Computed values

Compound  Space group  Theory  Result
Ag5Se  Cmmm  r2SCAN  volume of the conventional unit cell 217.1 Å³; number of formula units Z 2
NaZnPbSb  F-43m  LAK  volume of the conventional unit cell (16 atoms) 470.5 Å³